## Mo0.25W0.75S2 on SnS
r2SCAN+rVV10 with HSE06 band edges results
remark: this method failed a lab check: barrier for holes
VBO (bottom layer relative to the top layer): 0.777 eV

## MoSe2 on phosphorene
r2SCAN+rVV10 with HSE06 band edges results
remark: this method failed a lab check: barrier for holes
VBO (bottom layer relative to the top layer): 0.238 eV

## BN on Mo0.25W0.75Te2
r2SCAN+rVV10 with HSE06 band edges results
remark: this method failed a lab check: barrier for holes
VBO (bottom layer relative to the top layer): 1.93 eV

## 2D heterostructure In2Se3-oct/PdS2
r2SCAN+rVV10 with HSE06 band edges results
remark: this method failed a lab check: barrier for holes
VBO (bottom layer relative to the top layer): 0.618 eV

## 2D heterostructure In2Se3-tet/Sb2Te3
r2SCAN+rVV10 with HSE06 band edges results
remark: this method failed a lab check: barrier for holes
VBO (bottom layer relative to the top layer): 0.184 eV

## PtSeTe on Mo0.25W0.75S2
r2SCAN+rVV10 with HSE06 band edges results
remark: this method failed a lab check: barrier for holes
VBO (bottom layer relative to the top layer): -1.063 eV

## 2D heterostructure SrFI/PdS2
r2SCAN+rVV10 with HSE06 band edges results
remark: this method failed a lab check: barrier for holes
VBO (bottom layer relative to the top layer): 1.03 eV

## 2D heterostructure Mo0.75W0.25Se2/PtSe2
r2SCAN+rVV10 with HSE06 band edges results
remark: this method failed a lab check: barrier for holes
VBO (bottom layer relative to the top layer): -0.292 eV

## 2D heterostructure AlOCl/SnSb2Te4
r2SCAN+rVV10 with HSE06 band edges results
remark: this method failed a lab check: barrier for holes
VBO (bottom layer relative to the top layer): 3.93 eV

## ZrSe2 on GaTe
r2SCAN+rVV10 with HSE06 band edges results
remark: this method failed a lab check: barrier for holes
VBO (bottom layer relative to the top layer): 0.286 eV

## 2D heterostructure CdPSe3/WSe2
r2SCAN+rVV10 with HSE06 band edges results
remark: this method failed a lab check: barrier for holes
VBO (bottom layer relative to the top layer): 0.974 eV

## 2D heterostructure WSi2N4/CdPSe3
r2SCAN+rVV10 with HSE06 band edges results
remark: this method failed a lab check: barrier for holes
VBO (bottom layer relative to the top layer): -0.517 eV

## 2D heterostructure PtO2/PbFI
r2SCAN+rVV10 with HSE06 band edges results
remark: this method failed a lab check: barrier for holes
VBO (bottom layer relative to the top layer): 1.29 eV

## 2D heterostructure PtSeTe/WTe2
r2SCAN+rVV10 with HSE06 band edges results
remark: this method failed a lab check: barrier for holes
VBO (bottom layer relative to the top layer): 0.0300 eV